Calculated properties

r²SCAN predicts that neutral V_Sr (next to 2 Ga and 5 Pt) in Sr₄Pt₃Ga (Pmm2) (32-atom cell) has a mean outward NN displacement Δr around the defect of -0.378 Å and a maximum host-atom displacement Δr_max of 1.593 Å.